First-principles data

cubic RbBaYWO6 [F-43m, #216] by r²SCAN -> unit cell volume 587.6 Å³, number of atoms in the cell 40
LiH [Fm-3m] by vdW-DF-cx -> unit cell volume (Z = 4) 66.08 Å³, volume per atom 8.260 Å³
trigonal W2Si [P-3m1, #164] by DFT-LDA -> unit cell volume 43.44 Å³, number of formula units Z 1
trigonal NbSn2S6 [P-3m1, #164] by r2SCAN+rVV10 -> unit cell volume (Z = 1) 196.7 Å³
ErAlH6 [R-3m] by GGA-PBEsol -> unit cell volume (hexagonal axes) 191.5 Å³, number of formula units Z 3
tetragonal IrIn2Ga [I41/amd, #141] by r²SCAN -> unit cell volume (16 atoms) 480.6 Å³
TiPtCu2 [P21/m] by r²SCAN -> unit cell volume 108.8 Å³, number of formula units Z 2
cubic BaNbPt4 [F-43m, #216] by GGA-PBEsol -> unit cell volume 443.6 Å³, number of formula units Z 4
tetragonal Fe2BeSi [I4/mmm, #139] by r²SCAN -> unit cell volume 79.12 Å³, number of formula units Z 2
cubic IrGaGe [F-43m, #216] by r²SCAN -> unit cell volume 205.3 Å³, number of atoms in the cell 12
orthorhombic Ti2Pd3 [Cmcm, #63] by r²SCAN -> unit cell volume (20 atoms) 308.2 Å³
cubic Rb2ZrBr6 [Fm-3m, #225] by GGA-PBEsol -> unit cell volume (36 atoms) 1196 Å³